Simulation summary

According to vdW-DF3-opt2, ScNi2 (Fd-3m) has a local spin moment on Sc of 0.00 Bohr magnetons and a local spin moment on Ni of 0.00 Bohr magnetons.